Computed values

compound & symmetry & theory & enthalpy of formation [eV/atom] \\
\hline
Sn$_{5}$Ge$_{6}$C & No. 156 & GGA-PBEsol & 0.4 \\